{"formula": "Ag1 Au2 Zn1", "sg": "P4/mmm", "case": "P = 4 GPa", "xc": "DFT (PBEsol)", "lowest zone-center optical phonon frequency (negative if imaginary) [1/cm]": 68.57}